InNb2 (I4/mmm) | SevenNet-0 (machine-learned potential) | unit cell volume (6 atoms): 119.0 Å³
Ga6P5Sb (Cm) | HSE06 | cell volume (24 atoms): 521.6 Å³
zirconium ditelluride (R-3m) | r2SCAN+D3(BJ) | unit cell volume (hexagonal axes): 287.6 Å³ | number of formula units Z: 3
C54 titanium disilicide (Fddd) | PBEsol | unit cell volume (Z = 8): 332.3 Å³ | volume per atom: 13.85 Å³
AlB5N6 (Amm2) | PET-OMat-S+D3(BJ) (machine-learned potential) | conventional cell volume: 242.5 Å³ | number of formula units Z: 2
Na2SnTe4Zn (I-4) | MACE-MPA-0 (machine-learned potential) | cell volume: 587.6 Å³ | number of formula units Z: 2 | volume per atom: 36.72 Å³
rock-salt lithium chloride (Fm-3m) | PBEsol | volume of the conventional unit cell: 129.8 Å³ | number of formula units Z: 4
SrAu3Hg2 (P6/mmm) | r²SCAN | volume of the conventional unit cell: 137.8 Å³ | number of formula units Z: 1